Computed values

| compound | symmetry | theory | result |
|---|---|---|---|
| Pb₄S₃Se | No. 65 | PBE | unit cell volume 445.6 Å³; number of formula units Z 2; volume per atom 27.85 Å³ |
| Sc₃InGa₄O₁₂ | No. 12 | HSE06 | unit cell volume (Z = 2) 444.6 Å³; volume per atom 11.11 Å³ |